Within DFT-r2SCAN, AlMg2La3 (P-3m1) is found to have a mean Bader basin volume (La) of 29.9 Å³, a mean Bader basin volume (Mg) of 26.0 Å³ and a mean Bader basin volume (Al) of 38.0 Å³.
Within DFT-r2SCAN, NbNiGe (Pnma) is found to have a thermal expansion at 300 K (a) of 7.6 ppm/K, a thermal expansion at 300 K (b) of 11.2 ppm/K and a thermal expansion at 300 K (c) of 7.2 ppm/K.
H in an interstitial position (H_i) in MoWSe4 (Cmm2) was studied in DD-RSH-CAM, where its transition level above valence band (+1/0) equals 1.01 eV and its transition level below conduction band (+1/0) equals 0.48 eV.
Within r²SCAN+U, WVLuO6 (Pna21) is found to have a theoretical least direct gap of 1.26 eV.
Within DFT-r2SCAN, Mo5Zr (C2/m) is found to have a bulk modulus of 228 GPa.
Within r²SCAN shifted to the HSE06 gap, KCuPO4 (potassium copper phosphate) (Pbca) is found to have a refractive index at long wavelengths of 1.64, an electronic permittivity of 2.69, a refractive index at 589 nm of 1.67, a birefringence at long wavelengths of 0.074, a birefringence at 589 nm of 0.096 and a Abbe number of 25.
In4BiSe3 (I4/mmm) was studied in r²SCAN+rVV10, where its magnetic moment equals 0.00 μB per atom.
Ge2SnTiO6 (Fm-3m) was studied in DFT-PBEsol, where its volume equals 12.1 Å³ per atom.
Within PET-OMat-S (machine-learned potential), GaAl2As2Bi (Cm) is found to have a bulk modulus of 54 GPa.
Within r²SCAN+rVV10, amorphous In58Ga30Sn12 oxide (remark: a learned potential made the glass) is found to have a density of 6.42 g/cm³.
Within EAM (force field), PdAu (I41/amd) is found to have a lowest optical phonon at the zone centre (negative if imaginary) of 97.14 cm⁻¹.
SnBi12O20 (I23) was studied in DFT-r2SCAN, where its strongest infrared line equals 219 cm-1, its strongest infrared line's intensity equals 9156 km/mol, its total infrared intensity equals 34417 km/mol and its highest polar longitudinal frequency equals 634 cm-1.
Within r²SCAN+rVV10, Y2PbI2 (R-3m) is found to have a layer electron affinity of 3.91 eV, a layer thickness between outermost nuclei of 7.23 Å, a layer strain when freed of 0.0 %, a layer spacing in the crystal of 10.61 Å and a shortest contact between layers of 4.23 Å.
Sn3AgAu3 (Cm) (biaxial ε∥ = -0.5%, (100) plane) was studied in SevenNet-l3i5 (machine-learned potential), where its energy relative to the unstrained cell equals 0.145 meV/atom and its mean in-plane stress, positive in tension equals -0.197 GPa.
Within r²SCAN+rVV10, FeSn2C6N6 (P-3) is found to have a mean on site force constant (Fe) of 614 N/m, a mean on site force constant (Sn) of 134 N/m, a mean on site force constant (C) of 707 N/m and a mean on site force constant (N) of 624 N/m.
Within DFT-HSE06, a (10-10)-cut slab of IrLa2 (slab thickness of about 11 Å) is found to have a theoretical band gap of 0.00 eV.